DFT results

DFT-PBEsol run on VMoIrRh in Pmmm finished: incompressibility = 299 GPa
r2SCAN+rVV10 shifted to the HSE06 gap run on RbCdGeP2 in P-1 finished: refractive index at 589 nm normal to the bc plane = 2.98, n(589 nm) at 18° from c = 3.43, refractive index n_b at 589 nm = 3.49
DFT-r2SCAN run on Al2Ni3Ca in P6/mmm, no. 191 finished: intraband plasma frequency = 4.99 eV, √⟨v_F²⟩ = 7.00 ×10⁵ m/s, ρ_0 × λ = 14.8 ×10⁻¹⁶ Ω m², lowest Drude plasma frequency = 2.71 eV, maximum plasma frequency = 7.74 eV, ρλ product along the best axis = 6.66 ×10⁻¹⁶ Ω m²
r2SCAN+rVV10 run on tetragonal Ta3B2(111)/orthorhombic BaCO3(100) interface (remark: this method failed a lab check: work of separation) finished: work of separation per unit area = 1.29 J m-2
DFT-r2SCAN run on omega-phase zirconium, calculated at 300 K (remark: metallic, and in good metals electrons carry most of the heat; the lattice part leaves out scattering by electrons, so may be too high) finished: electronic thermal conductivity from the Wiedemann–Franz law at 300 K = 18 W/(m·K), κ_L,a = 8.2 W/(m·K), lattice thermal conductivity along the b axis = 8.2 W/(m·K), κ_L along c = 18 W/(m·K) [experiment: Zr (hexagonal, P63/mmc): thermal conductivity 23 W/(m K), thermal conductivity 22 W/(m K) (293 K)]
r2SCAN+U run on FeSc(BO3)2 in R-3 finished: G-modulus = 93 GPa, E = 239 GPa
r2SCAN+U run on PaFeRa2O6 in Fm-3m, no. 225 finished: atomic volume = 15.4 Å³ per atom
r2SCAN+rVV10 run on C4H14F6N2O6P2U2 in P21/c finished: G-modulus = 19.5 GPa, E = 51.1 GPa, ν = 0.31, mass density = 4.03 g/cm^3, bulk modulus of elasticity = 41.4 GPa, A^U = 1.5
rVV10 run on ZrSn2S5Se in Cm finished: atomic volume = 24.3 Å³ per atom
DFT-HSE06 run on Pt3NiO8 in R-3m, no. 166 finished: calculated E_g^dir = 1.89 eV, calculated SOC-corrected band gap = 1.86 eV, calculated smallest direct gap including spin–orbit coupling (SOC) = 1.86 eV
EAM (force field) run on AlMg4 in Immm, no. 71 finished: atomic volume = 21.5 Å³ per atom
revTPSS run on Pb5SSe3Te in I4mm, -0.75% uniaxial strain along [001] finished: calculated lowest direct band-gap energy E_dir = 0.500 eV
DFT-HSE06 run on CuPd2Hf in P4/mmm, no. 123 finished: average DOS within approximately ±0.2 eV of the Fermi level = 0.213 states/eV per atom, mean Fermi speed = 9.283 10⁵ m/s
DFT-r2SCAN run on CuRhTi in I4mm, no. 107 finished: E_f = -0.52 eV per atom
DFT-r2SCAN run on Al2GaGe in R3m, no. 160 finished: magnitude of C_Q(Ge) = 15.5 MHz, highest-frequency Ge NQR line = 2.58 MHz
HSE06 + spin-orbit coupling run on Si7C in P-43m, no. 215, valence-band holes finished: maximum S²σ/τ at 300 K for abs(S) ≥ 100 μV/K = 13 ×10¹⁰ W/(m K² s), maximum S²σ/τ at 600 K for abs(S) ≥ 100 μV/K = 42 ×10¹⁰ W/(m K² s)